DFT (r2SCAN) run on CaZnSi2N4 in I-4 finished: highest phonon frequency ω_max = 999 1/cm, highest zone-center longitudinal optical phonon frequency = 999 1/cm, centroid of the phonon DOS = 480 1/cm, Debye temperature ΘD based on the mean phonon frequency ⟨ω⟩ = 920 K, max. phononic bandgap width = 62 1/cm, zero-point energy (ZPE) = 89.2 meV per atom
DFT (r2SCAN) run on Ba4PdTi2O10 in Cmce finished: highest phonon frequency ω_max = 807 1/cm, highest zone-center longitudinal optical phonon frequency = 807 1/cm, centroid of the phonon DOS = 304 1/cm, Debye temperature ΘD based on the mean phonon frequency ⟨ω⟩ = 583 K, max. phononic bandgap width = 35 1/cm, zero-point energy (ZPE) = 56.5 meV per atom
r²SCAN+U run on CaMg6NiO8 in P4/mmm finished: highest phonon frequency ω_max = 716 1/cm, highest zone-center longitudinal optical phonon frequency = 706 1/cm, centroid of the phonon DOS = 364 1/cm, Debye temperature ΘD based on the mean phonon frequency ⟨ω⟩ = 698 K, max. phononic bandgap width = 19 1/cm, zero-point energy (ZPE) = 67.6 meV per atom
DFT (r2SCAN) run on ZrNbO4F in P222_1 finished: highest phonon frequency ω_max = 966 1/cm, highest zone-center longitudinal optical phonon frequency = 930 1/cm, centroid of the phonon DOS = 354 1/cm, Debye temperature ΘD based on the mean phonon frequency ⟨ω⟩ = 678 K, max. phononic bandgap width = 24 1/cm, zero-point energy (ZPE) = 65.8 meV per atom
r²SCAN+rVV10 run on AuBrF6 in P2_1 finished: highest phonon frequency ω_max = 659 1/cm, highest zone-center longitudinal optical phonon frequency = 659 1/cm, centroid of the phonon DOS = 270 1/cm, Debye temperature ΘD based on the mean phonon frequency ⟨ω⟩ = 517 K, max. phononic bandgap width = 117 1/cm, zero-point energy (ZPE) = 50.1 meV per atom
DFT (r2SCAN) run on silver sulfite in P2_1/c finished: highest phonon frequency ω_max = 1030 1/cm, highest zone-center longitudinal optical phonon frequency = 1030 1/cm, centroid of the phonon DOS = 334 1/cm, Debye temperature ΘD based on the mean phonon frequency ⟨ω⟩ = 641 K, max. phononic bandgap width = 257 1/cm, zero-point energy (ZPE) = 62.1 meV per atom
r²SCAN+rVV10 run on NiS2F2 in P-1 (remark: has imaginary modes; may be too low, without LO-TO splitting) finished: highest phonon frequency ω_max = 682 1/cm
r²SCAN+rVV10 run on C4H6ClLiO6 in P-1 finished: highest phonon frequency ω_max = 3177 1/cm, centroid of the phonon DOS = 980 1/cm, Debye temperature ΘD based on the mean phonon frequency ⟨ω⟩ = 1880 K, max. phononic bandgap width = 1309 1/cm, zero-point energy (ZPE) = 182.3 meV per atom, heat capacity per unit mass at constant volume and 298 K = 1.01 J/g·K
DFT (r2SCAN) run on YPtSn in P-62m finished: highest phonon frequency ω_max = 197 1/cm, centroid of the phonon DOS = 121 1/cm, Debye temperature ΘD based on the mean phonon frequency ⟨ω⟩ = 232 K, max. phononic bandgap width = 0 1/cm, zero-point energy (ZPE) = 22.5 meV per atom, heat capacity per unit mass at constant volume and 298 K = 0.180 J/g·K
r²SCAN+rVV10 run on Bi2In3S7 in Cmc2_1 finished: highest phonon frequency ω_max = 310 1/cm, centroid of the phonon DOS = 152 1/cm, Debye temperature ΘD based on the mean phonon frequency ⟨ω⟩ = 291 K, max. phononic bandgap width = 0 1/cm, zero-point energy (ZPE) = 28.3 meV per atom, heat capacity per unit mass at constant volume and 298 K = 0.287 J/g·K
DFT (r2SCAN) run on In2AlF6 in C2/m (remark: has imaginary modes; may be too low, without LO-TO splitting) finished: highest phonon frequency ω_max = 629 1/cm
r²SCAN+U run on rocksalt manganese(II) oxide finished: highest phonon frequency ω_max = 532 1/cm, highest zone-center longitudinal optical phonon frequency = 532 1/cm, centroid of the phonon DOS = 267 1/cm, Debye temperature ΘD based on the mean phonon frequency ⟨ω⟩ = 511 K, max. phononic bandgap width = 0 1/cm, zero-point energy (ZPE) = 49.6 meV per atom; vs experiment: zone-centre LO phonon = 552 cm⁻¹ (infrared reflectivity oscillator fit), Debye temperature = 533 K (NaCl structure, from elastic constants, from measured elastic constants)
DFT (r2SCAN) run on Tb3FeGaS7 in P6_3 finished: highest phonon frequency ω_max = 398 1/cm, highest zone-center longitudinal optical phonon frequency = 398 1/cm, centroid of the phonon DOS = 194 1/cm, Debye temperature ΘD based on the mean phonon frequency ⟨ω⟩ = 372 K, max. phononic bandgap width = 50 1/cm, zero-point energy (ZPE) = 36.1 meV per atom
r²SCAN+U run on CaCoP2O7 in P-1 finished: highest phonon frequency ω_max = 1233 1/cm, highest zone-center longitudinal optical phonon frequency = 1232 1/cm, centroid of the phonon DOS = 484 1/cm, Debye temperature ΘD based on the mean phonon frequency ⟨ω⟩ = 928 K, max. phononic bandgap width = 170 1/cm, zero-point energy (ZPE) = 89.9 meV per atom
DFT (r2SCAN) run on Ta6Co16Si7 in Fm-3m finished: highest phonon frequency ω_max = 492 1/cm, centroid of the phonon DOS = 246 1/cm, Debye temperature ΘD based on the mean phonon frequency ⟨ω⟩ = 472 K, max. phononic bandgap width = 40 1/cm, zero-point energy (ZPE) = 45.7 meV per atom, heat capacity per unit mass at constant volume and 298 K = 0.285 J/g·K
DFT (r2SCAN) run on CaMn2P2 in I4/mmm (remark: has imaginary modes; may be too low, without LO-TO splitting) finished: highest phonon frequency ω_max = 350 1/cm
r²SCAN+rVV10 run on Ba5Sb4 in Cmce finished: highest phonon frequency ω_max = 159 1/cm, centroid of the phonon DOS = 81 1/cm, Debye temperature ΘD based on the mean phonon frequency ⟨ω⟩ = 156 K, max. phononic bandgap width = 24 1/cm, zero-point energy (ZPE) = 15.1 meV per atom, heat capacity per unit mass at constant volume and 298 K = 0.189 J/g·K
DFT (r2SCAN) run on SrNb4O6 in P4/mmm (remark: may be too low, without LO-TO splitting) finished: highest phonon frequency ω_max = 748 1/cm
DFT (r2SCAN) run on Ta12O29 in C2/m (remark: may be too low, without LO-TO splitting) finished: highest phonon frequency ω_max = 1038 1/cm
DFT (r2SCAN) run on CsKNa2Li12Si4O16 in I4/m finished: highest phonon frequency ω_max = 1009 1/cm, highest zone-center longitudinal optical phonon frequency = 1009 1/cm, centroid of the phonon DOS = 422 1/cm, Debye temperature ΘD based on the mean phonon frequency ⟨ω⟩ = 809 K, max. phononic bandgap width = 202 1/cm, zero-point energy (ZPE) = 78.4 meV per atom
DFT (r2SCAN) run on Ca2GaSbO6 in P2_1/c finished: highest phonon frequency ω_max = 757 1/cm, centroid of the phonon DOS = 350 1/cm, Debye temperature ΘD based on the mean phonon frequency ⟨ω⟩ = 672 K, max. phononic bandgap width = 49 1/cm, zero-point energy (ZPE) = 65.2 meV per atom, heat capacity per unit mass at constant volume and 298 K = 0.526 J/g·K
DFT (r2SCAN) run on YIn3S6 in P21/m finished: highest phonon frequency ω_max = 346 1/cm, highest zone-center longitudinal optical phonon frequency = 345 1/cm, centroid of the phonon DOS = 188 1/cm, Debye temperature ΘD based on the mean phonon frequency ⟨ω⟩ = 361 K, max. phononic bandgap width = 6 1/cm, zero-point energy (ZPE) = 35.0 meV per atom
DFT (r2SCAN) run on Ca2YW2O8(AsO4) in I41/a finished: highest phonon frequency ω_max = 938 1/cm, centroid of the phonon DOS = 387 1/cm, Debye temperature ΘD based on the mean phonon frequency ⟨ω⟩ = 743 K, max. phononic bandgap width = 203 1/cm, zero-point energy (ZPE) = 72.1 meV per atom, heat capacity per unit mass at constant volume and 298 K = 0.412 J/g·K
r²SCAN+rVV10 run on orthorhombic potassium thioantimonate finished: highest phonon frequency ω_max = 388 1/cm, highest zone-center longitudinal optical phonon frequency = 388 1/cm, centroid of the phonon DOS = 166 1/cm, Debye temperature ΘD based on the mean phonon frequency ⟨ω⟩ = 318 K, max. phononic bandgap width = 125 1/cm, zero-point energy (ZPE) = 30.8 meV per atom
r²SCAN+rVV10 run on Rb2HfBrCl5 in I4mm finished: highest phonon frequency ω_max = 334 1/cm, highest zone-center longitudinal optical phonon frequency = 334 1/cm, centroid of the phonon DOS = 129 1/cm, Debye temperature ΘD based on the mean phonon frequency ⟨ω⟩ = 248 K, max. phononic bandgap width = 71 1/cm, zero-point energy (ZPE) = 24.1 meV per atom
r²SCAN+rVV10 run on BaCa2P2 in P-3m1 finished: highest phonon frequency ω_max = 324 1/cm, highest zone-center longitudinal optical phonon frequency = 324 1/cm, centroid of the phonon DOS = 170 1/cm, Debye temperature ΘD based on the mean phonon frequency ⟨ω⟩ = 326 K, max. phononic bandgap width = 8 1/cm, zero-point energy (ZPE) = 31.6 meV per atom
DFT (r2SCAN) run on Ca2ZnBiN in P4/mmm finished: highest phonon frequency ω_max = 467 1/cm, centroid of the phonon DOS = 184 1/cm, Debye temperature ΘD based on the mean phonon frequency ⟨ω⟩ = 353 K, max. phononic bandgap width = 0 1/cm, zero-point energy (ZPE) = 34.2 meV per atom, heat capacity per unit mass at constant volume and 298 K = 0.312 J/g·K
DFT (r2SCAN) run on Ca2GaAlO5 in Ima2 finished: highest phonon frequency ω_max = 780 1/cm, centroid of the phonon DOS = 371 1/cm, Debye temperature ΘD based on the mean phonon frequency ⟨ω⟩ = 711 K, max. phononic bandgap width = 9 1/cm, zero-point energy (ZPE) = 68.9 meV per atom, heat capacity per unit mass at constant volume and 298 K = 0.660 J/g·K
DFT (r2SCAN) run on Ca2CuRuO6 in P21/c (remark: may be too low, without LO-TO splitting) finished: highest phonon frequency ω_max = 661 1/cm
r²SCAN+rVV10 run on K2CdSb(SH)S3 in P-1 finished: highest phonon frequency ω_max = 2617 1/cm, centroid of the phonon DOS = 264 1/cm, Debye temperature ΘD based on the mean phonon frequency ⟨ω⟩ = 507 K, max. phononic bandgap width = 2048 1/cm, zero-point energy (ZPE) = 49.1 meV per atom, heat capacity per unit mass at constant volume and 298 K = 0.452 J/g·K
DFT (r2SCAN) run on Y6Al2SiS14 in P3 finished: highest phonon frequency ω_max = 555 1/cm, highest zone-center longitudinal optical phonon frequency = 551 1/cm, centroid of the phonon DOS = 230 1/cm, Debye temperature ΘD based on the mean phonon frequency ⟨ω⟩ = 441 K, max. phononic bandgap width = 39 1/cm, zero-point energy (ZPE) = 42.8 meV per atom
r²SCAN+rVV10 run on CsTbCdSe3 in Cmcm finished: highest phonon frequency ω_max = 220 1/cm, highest zone-center longitudinal optical phonon frequency = 220 1/cm, centroid of the phonon DOS = 111 1/cm, Debye temperature ΘD based on the mean phonon frequency ⟨ω⟩ = 213 K, max. phononic bandgap width = 0 1/cm, zero-point energy (ZPE) = 20.6 meV per atom